Simulation summary

rhombohedral Tl3ErSe3 [R-3] | DFT-r2SCAN (remark: 4f levels left out) | calculated energy band gap 1.3 eV